Calculated properties

Compound  Space group  System  Functional  Result
La4RhPTe2  P2/m  -  r²SCAN+rVV10  enthalpy of formation -1.5 eV/atom
CdSrBaF₆  Imm2  -  LDA  orientationally averaged electronic relative permittivity εr,∞ 2.534; mean long-wavelength refractive index 1.592
In₄Te₃  Pnnm  -  r²SCAN+rVV10  1D u_rms(In) at 298 K 0.147 Å; 1D u_rms(Te) at 298 K 0.125 Å
KRbLa2O4  P-6m2  -  GW (G0W0@r²SCAN)  computed minimum vertical band gap 5.157 eV
Rh₉Ta₂Zr  P3̄m1  +2% axial strain along [112̄0] at fixed cross-section  PET-OMat-S (machine-learned potential)  strain energy 7.824 meV atom⁻¹; uniaxial stress σ (positive in tension) 8.094 GPa
Sc2Pd4GaAl  P4/mmm  -  r2SCAN  elastic tensor component C11 206 GPa; elastic tensor component C12 95.2 GPa; elastic tensor component C13 125 GPa; elastic tensor component C33 176 GPa; elastic tensor component C44 54.9 GPa; elastic tensor component C66 26.1 GPa
Rb2CdPaSe4  P2/m  -  r²SCAN+rVV10  magnetic moment per atom 0.0 μB/atom
cubic NaTaO3  Pm-3m  -  r2SCAN  mean Bader charge on sodium atoms 0.91 e; mean Bader charge on tantalum atoms 3.06 e; mean Bader charge on oxygen atoms -1.32 e